Sb (0001)/ZrO2 (100) (polar orthorhombic hafnia type) interface
functional: r2SCAN+rVV10
remark: this method failed a lab check: a work of adhesion's change between two substrates
work of separation W_sep: 0.370 J/m^2
work of adhesion Wad (at most 2γ_metal): 0.369 J/m^2
Young's contact angle: 76.8 degrees

film of Sr3BiN (110) on Cs2TeCl6 (110)
functional: r2SCAN+rVV10
work of separation W_sep: 1.13 J/m^2
minimum interfacial distance: 2.85 Å

Fm-3m Xe(100) on Pnnm In4Te3(010)
functional: r2SCAN+rVV10
work of separation W_sep: 0.109 J/m^2
minimum interfacial distance: 4.20 Å
interface dipole potential: -0.212 eV

film of AlGaAs2 (100) [zincblende (110)] on CaPdF6 (01-12)
functional: r2SCAN+rVV10
work of separation W_sep: 3.39 J/m^2
minimum interfacial distance: 1.66 Å
interface dipole potential: -1.70 eV

film of Ba2ZnN2 (101) on tetragonal PbTiO3 (100)
functional: r2SCAN+rVV10
work of separation W_sep: 1.67 J/m^2
minimum interfacial distance: 1.81 Å
interface dipole potential: -2.64 eV

Ag (001)/CuAl2-structured W2B (101) interface
functional: r2SCAN+rVV10
work of separation W_sep: 2.98 J/m^2
work of adhesion Wad (at most 2γ_metal): 2.59 J/m^2
Young's contact angle: 0 degrees
equilibrium interface separation deq: 2.08 Å

film of ZrSi2 (001) on Ti2O (01-11)
functional: r2SCAN+rVV10
work of separation W_sep: 2.86 J/m^2
minimum interfacial distance: 2.30 Å
contact potential across the interface: 0.85 eV

film of MgO (100) on HgCdTe2 (001) [zincblende (100)]
functional: r2SCAN+rVV10
work of separation W_sep: 0.304 J/m^2
minimum interfacial distance: 3.30 Å
interface dipole potential: -0.0716 eV

Fm-3m ThP(100) on P63/mmc Li3As(10-11)
functional: r2SCAN+rVV10
remark: this method failed a lab check: work of separation
work of separation W_sep: 1.18 J/m^2

P-6m2 WC(11-20) on P63/mmc Sm(0001)
functional: r2SCAN+rVV10
work of separation W_sep: 3.63 J/m^2
minimum interfacial distance: 2.35 Å
contact potential across the interface: 1.32 eV

Fm-3m VN(100) on F-43m BAs(110)
functional: r2SCAN+rVV10
remark: this method failed a lab check: work of separation
work of separation W_sep: 1.01 J/m^2

Rh(001) on WO3(001) (monoclinic tungsten trioxide structure)
functional: r2SCAN+rVV10
remark: this method failed a lab check: a work of adhesion's change between two substrates
work of separation W_sep: 0.970 J/m^2
work of adhesion Wad (at most 2γ_metal): 0.974 J/m^2
Young's contact angle: 133 degrees

film of TiAl3 (001) on Co2FeAl (110)
functional: r2SCAN+rVV10
work of separation W_sep: 3.98 J/m^2
minimum interfacial distance: 2.39 Å
contact potential across the interface: -0.576 eV

film of ScPt (110) on SrZrN2 (10-14)
functional: r2SCAN+rVV10
remark: this method failed a lab check: work of separation
work of separation W_sep: 1.71 J/m^2

film of hexagonal CdSe (11-20) on CuInS2 (101)
functional: r2SCAN+rVV10
work of separation W_sep: 0.54 J/m^2
minimum interfacial distance: 2.53 Å
interface dipole potential: -0.40 eV

Pnma Sr2Si(001) on P3121 GeO2(10-10)
functional: r2SCAN+rVV10
work of separation W_sep: 2.88 J/m^2
minimum interfacial distance: 1.73 Å
interface dipole potential: -2.86 eV